Computed values

compound & space group & theory & theoretical excess of the least direct gap over the band gap, by the optimally tuned hybrid [eV] \\
\hline
O6Rh2U & P42/mnm, tetragonal & an optimally tuned hybrid (PBE-based, with a spin-orbit correction) & 0.09 \\